DFT results

We ran r2SCAN with spin–orbit coupling on hexagonal Co$_{2}$Sn$_{3}$ (P6$_{3}$/mmc) and found that its orbital moment of Co for c-axis magnetisation is 0.037 Bohr magnetons and its orbital moment of Co for a-axis magnetisation is 0.074 Bohr magnetons. When monoclinic Ca$_{2}$LuWO$_{6}$ (C2/m) is calculated with PBEsol, the DOS near E$_{F}$ (about ±0.2 eV) is 0.430 states/eV per atom. When monoclinic Ca$_{6}$Cu$_{2}$Si$_{7}$ (C2/m) is calculated with r2SCAN, the bare plasma frequency ω$_{pl}$ is 3.31 eV, the rms electron group velocity at E$_{F}$ is 5.41 ×10⁵ m/s, the interconnect figure of merit ρλ is 27.2 ×10⁻¹⁶ Ω m², the smallest principal plasma frequency is 0.94 eV, the maximum Drude plasma frequency is 4.28 eV and the resistivity scaling figure of merit ρλ for the best axis is 15.1 ×10⁻¹⁶ Ω m². We ran MS-B86bl on tetragonal TiRh$_{4}$Al$_{5}$ (P4/mmm) and found that its volume per atom is 13.9 Å³/atom. When trigonal BaVMo$_{2}$O$_{8}$ (P$\bar{3}$m1) is calculated with r2SCAN+U, the average volume of barium atoms by Bader partitioning is 24.7 Å3, the average volume of vanadium atoms by Bader partitioning is 9.1 Å3, the average volume of molybdenum atoms by Bader partitioning is 11.4 Å3 and the average volume of oxygen atoms by Bader partitioning is 17.4 Å3. We ran r2SCAN on orthorhombic CrNi$_{2}$Ru (Pmmn) and found that its K$_{0}$ is 202 GPa. We ran r2SCAN+rVV10 on triclinic Be$_{2}$(BO$_{3}$)(OH)·H$_{2}$O (P1) and found that its B/G ratio is 1.60, its longitudinal wave velocity is 8.43 km s⁻¹, its v$_{t}$ is 4.92 km s⁻¹, its mean sound velocity v$_{m}$ is 5.46 km s⁻¹, its T$_{Debye}$ is 811 K and its minimum phonon thermal conductivity is 2.5 W m-1 K-1. We ran r2SCAN on orthorhombic PTeO$_{5}$ (Pnma) and found that its CIE L* is 50, its color coordinate a* is 23, its b* value is 27 and its CIELAB chroma is 35.